* NaAgCd2Cl6 (C2/c, #15): r²SCAN+rVV10 average QTAIM charge of Na 0.88 e, average QTAIM charge of Ag 0.64 e, average QTAIM charge of Cd 1.18 e, average QTAIM charge of Cl -0.65 e
* Mn5Si3 (I4mm, #107): r²SCAN average QTAIM charge of Mn 0.25 e, average QTAIM charge of Si -0.42 e
* UPdGa5 (P4/mmm, #123): r²SCAN average QTAIM charge of U 1.21 e, average QTAIM charge of Pd -0.95 e, average QTAIM charge of Ga -0.05 e
* Ca2MgScS4 (P2/m, #10): r²SCAN average QTAIM charge of Ca 1.45 e, average QTAIM charge of Mg 1.71 e, average QTAIM charge of Sc 1.73 e, average QTAIM charge of S -1.59 e
* Sr2CuIn3 (Cm, #8): r²SCAN average QTAIM charge of Sr 1.33 e, average QTAIM charge of Cu -0.66 e, average QTAIM charge of In -0.67 e
* Ni7Si3 (C2/m, #12): r²SCAN average QTAIM charge of Ni -0.24 e, average QTAIM charge of Si 0.56 e
* Y4Rh3Ag (P4/mmm): r²SCAN average QTAIM charge of Y 1.60 e, average QTAIM charge of Rh -1.73 e, average QTAIM charge of Ag -1.23 e
* Bi2(SO4)3 (C2/c, #15): r²SCAN average QTAIM charge of Bi 2.25 e, average QTAIM charge of S 4.11 e, average QTAIM charge of O -1.40 e
* Na3Sc3RuO8 (R-3m): r²SCAN average QTAIM charge of Na 0.87 e, average QTAIM charge of Sc 2.06 e, average QTAIM charge of Ru 1.75 e, average QTAIM charge of O -1.32 e
* Sc3Zn3C (Fd-3m): r²SCAN average QTAIM charge of Sc 1.58 e, average QTAIM charge of Zn -0.77 e, average QTAIM charge of C -2.41 e
* ScMnCo4 (F-43m, #216): r²SCAN average QTAIM charge of Sc 1.54 e, average QTAIM charge of Mn 0.43 e, average QTAIM charge of Co -0.49 e
* TaMoRhPt (Pmmm, #47): r²SCAN average QTAIM charge of Ta 1.35 e, average QTAIM charge of Mo 0.54 e, average QTAIM charge of Rh -0.67 e, average QTAIM charge of Pt -1.22 e